Formula & Method & Remark & Result \\
\hline
hexagonal BN(0001) grown on K$_{2}$S(111) & r2SCAN+rVV10 with HSE06 band edges & - & valence offset (film less substrate) -2.69 eV; conduction offset (film less substrate) -0.53 eV \\
Ca$_{4}$P$_{2}$O(001) grown on SrO(100) & r2SCAN+rVV10 with HSE06 band edges & - & valence offset (film less substrate) 2.37 eV; conduction offset (film less substrate) -0.369 eV \\
R3c BiFeO3(11-20) on P-3m1 BaMg2Sb2(10-11) & r2SCAN+rVV10 with HSE06 band edges & - & valence offset (film less substrate) -2.52 eV; conduction offset (film less substrate) -0.308 eV \\
hexagonal MoTe$_{2}$(0001) grown on PbSe(100) & r2SCAN+rVV10 with HSE06 band edges & - & valence offset (film less substrate) -0.627 eV \\
I41/amd TbAsO4(100) on P42/mnm SnO2(110) & r2SCAN+rVV10 with HSE06 band edges & 4f levels left out & valence offset (film less substrate) -0.335 eV; conduction offset (film less substrate) 2.81 eV \\
hexagonal Si$_{3}$N$_{4}$(10$\bar{1}$0) grown on HfSe$_{3}$(101) & r2SCAN+rVV10 with HSE06 band edges & - & valence offset (film less substrate) -1.30 eV; conduction offset (film less substrate) 3.66 eV \\
hexagonal BN(0001) grown on SrUO$_{4}$(01$\bar{1}$2) & r2SCAN+rVV10 with HSE06 band edges & - & valence offset (film less substrate) 0.632 eV; conduction offset (film less substrate) 2.79 eV \\
Y$_{2}$Si$_{2}$O$_{7}$(110) grown on AlAs(110) & r2SCAN+rVV10 with HSE06 band edges & - & valence offset (film less substrate) -3.47 eV; conduction offset (film less substrate) 1.17 eV \\
P-3m1 HfS2(0001) on Pmn21 Cu2ZnSiS4(010) & r2SCAN+rVV10 with HSE06 band edges & - & valence offset (film less substrate) -0.83 eV; conduction offset (film less substrate) -1.68 eV \\
PbS(100) grown on MgSb$_{2}$O$_{6}$(100) & r2SCAN+rVV10 with HSE06 band edges & - & valence offset (film less substrate) 3.77 eV \\
AlSb(110) grown on La$_{2}$Zr$_{2}$O$_{7}$(110) & r2SCAN+rVV10 with HSE06 band edges & - & valence offset (film less substrate) 3.15 eV; conduction offset (film less substrate) -0.85 eV \\
P43212 SiO2(001) on P2/c ScNbO4(110) & r2SCAN+rVV10 with HSE06 band edges & - & valence offset (film less substrate) -0.781 eV; conduction offset (film less substrate) 1.67 eV \\
AlAs(110) grown on Sb$_{2}$AsS$_{2}$(20$\bar{1}$) & r2SCAN+rVV10 with HSE06 band edges & - & valence offset (film less substrate) -0.428 eV; conduction offset (film less substrate) 0.945 eV \\
Xe(100) grown on Ge(110), fit 2 & r2SCAN+rVV10 with HSE06 band edges & - & valence offset (film less substrate) -3.60 eV; conduction offset (film less substrate) 2.70 eV \\
BaZrO$_{3}$(110) grown on Ge(110), fit 2 & r2SCAN+rVV10 with HSE06 band edges & - & valence offset (film less substrate) -3.80 eV; conduction offset (film less substrate) 0.211 eV \\
SnF$_{4}$(001) grown on WSe$_{2}$(0001) & r2SCAN+rVV10 with HSE06 band edges & - & valence offset (film less substrate) -5.78 eV; conduction offset (film less substrate) -1.65 eV \\